When SnSeS4 in P2/m is calculated with BEEF-vdW, the lowest zone-centre optic mode frequency (negative when imaginary) is -93.10 cm-1.